First-principles data

We ran DFT (r2SCAN) on TiVC (P4/nmm) and found that its conventional cell volume (Z = 2) is 69.70 Å³.

We ran r2SCAN+rVV10 on Bi2GeS5 (P-1) and found that its conventional cell volume (16 atoms) is 391.5 Å³ and its volume per atom is 24.47 Å³.

When monoclinic NbW (P2₁/m) is calculated with PET-OMAD-S (machine-learned potential), the conventional cell volume (Z = 2) is 66.08 Å³.

We ran DFT (PBEsol) on tetragonal CuAgB₂S₄ (I4̄) and found that its conventional cell volume is 236.0 Å³ and its number of formula units Z is 2.